Calculated properties

crystal  space group  functional  result
Y₂Au₃Ge  Pmm2  DFT-r2SCAN  elastic constant C11 114 GPa; elastic constant C12 68.6 GPa; elastic constant C13 53.3 GPa; elastic constant C22 189 GPa; elastic constant C23 119 GPa; elastic constant C33 195 GPa
C₂H₁₀Cr₂N₂O₇  C2/c  r²SCAN+U+rVV10  elastic constant C46 1.2 GPa